First-principles data

| Crystal | Space group | Method | Static refractive index n(0) | Electronic dielectric constant | Refractive index at 589 nm | Birefringence in the long-wavelength limit | Double refraction for 589 nm light | Abbe number (ν_d) |
|---|---|---|---|---|---|---|---|---|
| rhombohedral PdMn3O8 | R-3m, No. 166 | r2SCAN+U+rVV10 shifted to the HSE06 gap | 2.56 | 6.57 | 2.73 | 0.554 | 0.635 | 12 |